Computed values

Within r2SCAN + spin-orbit coupling, n-type carriers in Ba2PtHfO6 (Fm-3m) is found to have a max. power factor/τ (T = 300 K) of 38 ×10¹⁰ W/(m K² s), a max. power factor/τ (T = 600 K) of 84 ×10¹⁰ W/(m K² s) and a max. power factor/τ (T = 900 K) of 120 ×10¹⁰ W/(m K² s).
Within r2SCAN + spin-orbit coupling, n-type carriers in löllingite (iron diarsenide) (remark: The undoped crystal's own electrons and holes change the coefficient by 10 μV/K or more up to 10¹⁹ per cm³ at 600 K and up to 10²⁰ at 900 K, and the second set's often at heavier doping and lower temperature too. Those values hang on the gap, and on giving electrons and holes the same relaxation time. r2SCAN usually makes a gap too narrow. HSE06 gives these bands a gap of 1.29 eV) is found to have a max. power factor/τ (T = 300 K) of 12 ×10¹⁰ W/(m K² s), a max. power factor/τ (T = 600 K) of 34 ×10¹⁰ W/(m K² s) and a max. power factor/τ (T = 900 K) of 58 ×10¹⁰ W/(m K² s).
Hole transport in SrSm2Al2O7 (I4/mmm) was studied in HSE, where its max. power factor/τ (T = 300 K) equals 12 ×10¹⁰ W/(m K² s), its max. power factor/τ (T = 600 K) equals 32 ×10¹⁰ W/(m K² s) and its max. power factor/τ (T = 900 K) equals 48 ×10¹⁰ W/(m K² s).
Electrons in Mg3Al14O24 (Cm) was studied in r2SCAN + spin-orbit coupling, where its max. power factor/τ (T = 300 K) equals 2.6 ×10¹⁰ W/(m K² s), its max. power factor/τ (T = 600 K) equals 7.3 ×10¹⁰ W/(m K² s) and its max. power factor/τ (T = 900 K) equals 13 ×10¹⁰ W/(m K² s).
Hole transport in VRuAs (F-43m) was studied in r2SCAN + spin-orbit coupling (remark: The undoped crystal's own electrons and holes change the coefficient by 10 μV/K or more up to 10¹⁹ per cm³ at 600 K and up to 10²⁰ at 900 K, and the second set's often at heavier doping and lower temperature too. Those values, of which some even have their sign reversed, hang on the gap, and on giving electrons and holes the same relaxation time. r2SCAN usually makes a gap too narrow. HSE06 gives these bands a gap of 1.08 eV), where its max. power factor/τ (T = 300 K) equals 28 ×10¹⁰ W/(m K² s), its max. power factor/τ (T = 600 K) equals 77 ×10¹⁰ W/(m K² s) and its max. power factor/τ (T = 900 K) equals 120 ×10¹⁰ W/(m K² s).
Hole transport in Ba2Ca(BO3)2 (C2/m) was studied in r2SCAN + spin-orbit coupling, where its max. power factor/τ (T = 300 K) equals 14 ×10¹⁰ W/(m K² s), its max. power factor/τ (T = 600 K) equals 26 ×10¹⁰ W/(m K² s) and its max. power factor/τ (T = 900 K) equals 28 ×10¹⁰ W/(m K² s).
Within r2SCAN + spin-orbit coupling, n-type carriers in Hg2CdO2(SO4) (P-1) is found to have a max. power factor/τ (T = 300 K) of 3.1 ×10¹⁰ W/(m K² s), a max. power factor/τ (T = 600 K) of 8.5 ×10¹⁰ W/(m K² s) and a max. power factor/τ (T = 900 K) of 15 ×10¹⁰ W/(m K² s).
Within HSE06 + spin-orbit coupling, hole transport in ordered SnTe0.75Se0.25 (Cmmm) is found to have a max. power factor/τ (T = 300 K) of 24 ×10¹⁰ W/(m K² s), a max. power factor/τ (T = 600 K) of 69 ×10¹⁰ W/(m K² s) and a max. power factor/τ (T = 900 K) of 110 ×10¹⁰ W/(m K² s).
N-type carriers in Al7BN8 (Cm) was studied in HSE06 + spin-orbit coupling, where its max. power factor/τ (T = 300 K) equals 3.0 ×10¹⁰ W/(m K² s), its max. power factor/τ (T = 600 K) equals 8.3 ×10¹⁰ W/(m K² s) and its max. power factor/τ (T = 900 K) equals 16 ×10¹⁰ W/(m K² s).
N-type carriers in α-strontium metasilicate was studied in HSE06 + spin-orbit coupling, where its max. power factor/τ (T = 300 K) equals 2.8 ×10¹⁰ W/(m K² s), its max. power factor/τ (T = 600 K) equals 7.9 ×10¹⁰ W/(m K² s) and its max. power factor/τ (T = 900 K) equals 14 ×10¹⁰ W/(m K² s).
N-type carriers in strontium metavanadate (Pnma) was studied in r2SCAN + spin-orbit coupling (remark: The electrons are so heavy that they may hop rather than move in bands, which the calculation assumes), where its max. power factor/τ (T = 300 K) equals 15 ×10¹⁰ W/(m K² s), its max. power factor/τ (T = 600 K) equals 24 ×10¹⁰ W/(m K² s) and its max. power factor/τ (T = 900 K) equals 26 ×10¹⁰ W/(m K² s).
Within HSE06 + spin-orbit coupling, electrons in ZnH2Se2O8 (P21/c) is found to have a max. power factor/τ (T = 300 K) of 3.0 ×10¹⁰ W/(m K² s), a max. power factor/τ (T = 600 K) of 8.2 ×10¹⁰ W/(m K² s) and a max. power factor/τ (T = 900 K) of 15 ×10¹⁰ W/(m K² s).
Within r2SCAN + spin-orbit coupling, hole transport in luzonite-type In0.25Ga0.75P is found to have a max. power factor/τ (T = 300 K) of 15 ×10¹⁰ W/(m K² s), a max. power factor/τ (T = 600 K) of 44 ×10¹⁰ W/(m K² s) and a max. power factor/τ (T = 900 K) of 79 ×10¹⁰ W/(m K² s).
Within HSE06 + spin-orbit coupling, hole transport in Y2Mo4O15 (P21/c) (remark: The holes are so heavy that they may hop rather than move in bands, which the calculation assumes) is found to have a max. power factor/τ (T = 300 K) of 4.7 ×10¹⁰ W/(m K² s).
Holes in BaCa(SO4)2 (P-3m1) was studied in HSE06 + spin-orbit coupling, where its max. power factor/τ (T = 300 K) equals 9.9 ×10¹⁰ W/(m K² s), its max. power factor/τ (T = 600 K) equals 19 ×10¹⁰ W/(m K² s) and its max. power factor/τ (T = 900 K) equals 23 ×10¹⁰ W/(m K² s).
N-type carriers in Li4SeO5 (C2/c) was studied in r2SCAN + spin-orbit coupling, where its max. power factor/τ (T = 300 K) equals 3.5 ×10¹⁰ W/(m K² s), its max. power factor/τ (T = 600 K) equals 9.5 ×10¹⁰ W/(m K² s) and its max. power factor/τ (T = 900 K) equals 16 ×10¹⁰ W/(m K² s).
Electrons in CsCl-type LiAg (Pm-3m) was studied in HSE06 + spin-orbit coupling, where its max. power factor/τ (T = 300 K) equals 1.4 ×10¹⁰ W/(m K² s), its max. power factor/τ (T = 600 K) equals 4.0 ×10¹⁰ W/(m K² s) and its max. power factor/τ (T = 900 K) equals 8.3 ×10¹⁰ W/(m K² s).
Within r2SCAN + spin-orbit coupling, hole transport in cation-ordered rock-salt lithium orthoniobate (remark: The holes are so heavy that they may hop rather than move in bands, which the calculation assumes) is found to have a max. power factor/τ (T = 300 K) of 13 ×10¹⁰ W/(m K² s), a max. power factor/τ (T = 600 K) of 16 ×10¹⁰ W/(m K² s) and a max. power factor/τ (T = 900 K) of 17 ×10¹⁰ W/(m K² s).
Within r2SCAN + spin-orbit coupling, hole transport in Ba2Zn3As2O2 (I4/mmm) (remark: The undoped crystal's own electrons and holes change the coefficient by 10 μV/K or more up to 10¹⁸ per cm³ at 600 K and up to 10¹⁹ at 900 K, and the second set's often at heavier doping and lower temperature too. Those values, of which some even have their sign reversed, hang on the gap, and on giving electrons and holes the same relaxation time. r2SCAN usually makes a gap too narrow. HSE06 gives these bands a gap of 0.96 eV) is found to have a peak thermoelectric power factor per relaxation time at room temperature for a thermopower magnitude of 100 μV/K or more of 5.9 ×10¹⁰ W/(m K² s).
Within r2SCAN + spin-orbit coupling, electrons in CsH2AsO4 (Fdd2) is found to have a max. power factor/τ (T = 300 K) of 3.0 ×10¹⁰ W/(m K² s), a max. power factor/τ (T = 600 K) of 8.2 ×10¹⁰ W/(m K² s) and a max. power factor/τ (T = 900 K) of 15 ×10¹⁰ W/(m K² s).
Within HSE06 + spin-orbit coupling, n-type carriers in Be2GeSiAs4 (I-4) is found to have a max. power factor/τ (T = 300 K) of 6.8 ×10¹⁰ W/(m K² s), a max. power factor/τ (T = 600 K) of 25 ×10¹⁰ W/(m K² s) and a max. power factor/τ (T = 900 K) of 54 ×10¹⁰ W/(m K² s).
Within r2SCAN + spin-orbit coupling, hole transport in diamond (carbon) is found to have a max. power factor/τ (T = 300 K) of 13 ×10¹⁰ W/(m K² s), a max. power factor/τ (T = 600 K) of 37 ×10¹⁰ W/(m K² s) and a max. power factor/τ (T = 900 K) of 66 ×10¹⁰ W/(m K² s).
Within HSE06 + spin-orbit coupling, electrons in Zr2TiSe6 (C2/m) is found to have a max. power factor/τ (T = 300 K) of 18 ×10¹⁰ W/(m K² s), a max. power factor/τ (T = 600 K) of 47 ×10¹⁰ W/(m K² s) and a max. power factor/τ (T = 900 K) of 72 ×10¹⁰ W/(m K² s).
Hole transport in BaIn2Se2S2 (Cccm) was studied in r2SCAN + spin-orbit coupling, where its max. power factor/τ (T = 300 K) equals 6.7 ×10¹⁰ W/(m K² s), its max. power factor/τ (T = 600 K) equals 18 ×10¹⁰ W/(m K² s) and its max. power factor/τ (T = 900 K) equals 27 ×10¹⁰ W/(m K² s).
Within HSE06 + spin-orbit coupling, hole transport in Ca3Ta4O12F2 (R-3m) is found to have a max. power factor/τ (T = 300 K) of 19 ×10¹⁰ W/(m K² s), a max. power factor/τ (T = 600 K) of 34 ×10¹⁰ W/(m K² s) and a max. power factor/τ (T = 900 K) of 38 ×10¹⁰ W/(m K² s).
Hole transport in silver permanganate (P21/c) was studied in r2SCAN + spin-orbit coupling (remark: The undoped crystal's own electrons and holes change the coefficient by 10 μV/K or more up to 10¹⁸ per cm³ at 600 K and up to 10²⁰ at 900 K, and the second set's often at heavier doping and lower temperature too. Those values hang on the gap, and on giving electrons and holes the same relaxation time. r2SCAN usually makes a gap too narrow. HSE06 gives these bands a gap of 1.41 eV), where its max. power factor/τ (T = 300 K) equals 11 ×10¹⁰ W/(m K² s), its max. power factor/τ (T = 600 K) equals 18 ×10¹⁰ W/(m K² s) and its max. power factor/τ (T = 900 K) equals 21 ×10¹⁰ W/(m K² s).
Within r2SCAN + spin-orbit coupling, hole transport in ScAuGe (P63mc) (remark: The undoped crystal's own electrons and holes change the coefficient by 10 μV/K or more up to 10²⁰ per cm³ at 300 K, up to 10²⁰ at 600 K and up to 10²⁰ at 900 K, and the second set's often at heavier doping and lower temperature too. Those values, of which some even have their sign reversed, hang on the overlap, and on giving electrons and holes the same relaxation time. r2SCAN can close a real gap. HSE06 gives these bands no gap) is found to have a max. power factor/τ (T = 300 K) of 1.1 ×10¹⁰ W/(m K² s), a max. power factor/τ (T = 600 K) of 5.5 ×10¹⁰ W/(m K² s) and a max. power factor/τ (T = 900 K) of 14 ×10¹⁰ W/(m K² s).
Within r2SCAN + spin-orbit coupling, n-type carriers in ZnAl2GeN4 (I-42m) is found to have a peak thermoelectric power factor per relaxation time at 900 K for a thermopower magnitude of 100 μV/K or more of 11 ×10¹⁰ W/(m K² s).
Hole transport in thorium germanate (I41/a) was studied in r2SCAN + spin-orbit coupling, where its max. power factor/τ (T = 300 K) equals 28 ×10¹⁰ W/(m K² s), its max. power factor/τ (T = 600 K) equals 33 ×10¹⁰ W/(m K² s) and its max. power factor/τ (T = 900 K) equals 34 ×10¹⁰ W/(m K² s).
Within r2SCAN + spin-orbit coupling, holes in CaAl2SiO6 (Cc) (remark: The holes are so heavy that they may hop rather than move in bands, which the calculation assumes) is found to have a max. power factor/τ (T = 300 K) of 8.5 ×10¹⁰ W/(m K² s), a max. power factor/τ (T = 600 K) of 10 ×10¹⁰ W/(m K² s) and a max. power factor/τ (T = 900 K) of 10 ×10¹⁰ W/(m K² s).
Hole transport in ScZrTaO6 (P42nm) was studied in r2SCAN + spin-orbit coupling, where its max. power factor/τ (T = 300 K) equals 5.9 ×10¹⁰ W/(m K² s), its max. power factor/τ (T = 600 K) equals 15 ×10¹⁰ W/(m K² s) and its max. power factor/τ (T = 900 K) equals 26 ×10¹⁰ W/(m K² s).
N-type carriers in CsK2Ho(PO4)2 (P-3m1) was studied in HSE, where its max. power factor/τ (T = 300 K) equals 2.9 ×10¹⁰ W/(m K² s), its max. power factor/τ (T = 600 K) equals 9.9 ×10¹⁰ W/(m K² s) and its max. power factor/τ (T = 900 K) equals 19 ×10¹⁰ W/(m K² s).